Simulation summary

Hf6RuSb2 (P-62m) by r2SCAN -> E above hull 15 meV/atom, crystal binding energy relative to isolated atoms 6.05 eV atom⁻¹, N(EF) 0.64 per eV per atom, bare electronic specific heat coefficient γ 13.50 mJ/(mol K²), D_calc 12.45 g cm⁻³, ΔEf with SOC -0.551 eV atom⁻¹
GaSrBaSbO6 (F-43m) by a learned potential, harmonic, on a structure that the potential relaxed and DFT didn't -> upper-to-lower edge frequency ratio of the lowest phonon band gap (machine-learning potential, 1 if no gap) 1.02, zero-point energy from a machine-learned potential 59.4 meV/atom, vibrational entropy at 298 K by a learned potential 222 J/(mol K)
palladium telluride (Pd4Te) (P-421c), (001) surface plane, 5.7 Å slab by PBEsol+DMFT -> Sommerfeld parameter γ 8.555 mJ/(mol K²)
Ca4AgBi intermetallic (C2/c) by r2SCAN -> E above hull 94 meV/atom, crystal binding energy relative to isolated atoms 2.73 eV atom⁻¹, N(EF) 0.46 per eV per atom, bare electronic specific heat coefficient γ 6.48 mJ/(mol K²), D_calc 3.90 g cm⁻³, ΔEf with SOC -0.476 eV atom⁻¹